CsUSeS (space group R3m) / r2SCAN+rVV10 / imaginary part of the interband dielectric function at 0.5 eV 8.7 / imaginary part of the interband dielectric function at 0.75 eV 6.1 / imaginary part of the interband dielectric function at 1 eV 3.5 / imaginary part of the interband dielectric function at 1.25 eV 2.3 / imaginary part of the interband dielectric function at 1.5 eV 2.7 / imaginary part of the interband dielectric function at 2 eV 1.1
elpasolite Rb2NaYF6(110) surface (space group Fm-3m, cubic), top layer half a layer of F, then Rb2NaYF2 / r²SCAN / shift of the outer F atoms toward the vacuum, relative to the slab midplane -0.22 Å